Hf3N4 (trihafnium tetranitride) (space group C2/m, monoclinic), T = 600 K / r2SCAN / ω at 50% κph accumulation 80 cm⁻¹ / ω at 90% κph accumulation 234 cm⁻¹
double perovskite LiSm2OsO6, T = 600 K / r2SCAN / ω at 50% κph accumulation 50 cm⁻¹ / ω at 90% κph accumulation 149 cm⁻¹
K2NiF4-type calcium orthosilicate, T = 300 K / r2SCAN / ω at 50% κph accumulation 133 cm⁻¹ / ω at 90% κph accumulation 409 cm⁻¹
TiTa3O6 (space group R-3, rhombohedral), T = 600 K / r2SCAN+U / ω at 50% κph accumulation 50 cm⁻¹ / ω at 90% κph accumulation 100 cm⁻¹
CsNdS2 (space group P63/mmc, hexagonal), T = 300 K / r2SCAN+rVV10 / ω at 50% κph accumulation 50 cm⁻¹ / ω at 90% κph accumulation 107 cm⁻¹
Zn4MnOS4 (space group Cm, monoclinic), T = 300 K / r2SCAN / ω at 50% κph accumulation 47 cm⁻¹ / ω at 90% κph accumulation 94 cm⁻¹
Mg2NiNb2O8 (space group C2/c), at 600 K / r2SCAN+U / ω at 50% κph accumulation 74 cm⁻¹ / ω at 90% κph accumulation 319 cm⁻¹
Mn2GaCr3S8 (space group R-3m, rhombohedral), T = 300 K / r2SCAN / ω at 50% κph accumulation 53 cm⁻¹ / ω at 90% κph accumulation 146 cm⁻¹
beta-lithium iron(II) phosphate, T = 600 K / r2SCAN+U / ω at 50% κph accumulation 93 cm⁻¹ / ω at 90% κph accumulation 250 cm⁻¹
BiFeO4 (space group I41md, tetragonal), T = 300 K / r2SCAN+U / ω at 50% κph accumulation 64 cm⁻¹ / ω at 90% κph accumulation 159 cm⁻¹
Mg2Cr3VS8 (space group R-3m, rhombohedral), T = 600 K / r2SCAN / ω at 50% κph accumulation 54 cm⁻¹ / ω at 90% κph accumulation 173 cm⁻¹
MgCdSi2P4 (space group I-4), at 300 K / r2SCAN / ω at 50% κph accumulation 41 cm⁻¹ / ω at 90% κph accumulation 157 cm⁻¹
powellite (calcium molybdenum oxide), T = 600 K / r2SCAN / ω at 50% κph accumulation 75 cm⁻¹ / ω at 90% κph accumulation 368 cm⁻¹
LaTiSbO6 (space group P312, trigonal), T = 600 K / r2SCAN / ω at 50% κph accumulation 65 cm⁻¹ / ω at 90% κph accumulation 264 cm⁻¹
Au3ScO6 (space group P-1, triclinic), T = 300 K / r2SCAN / ω at 50% κph accumulation 59 cm⁻¹ / ω at 90% κph accumulation 152 cm⁻¹
Na3BeAlSi2O8 (space group P21212), at 300 K / r2SCAN / ω at 50% κph accumulation 60 cm⁻¹ / ω at 90% κph accumulation 248 cm⁻¹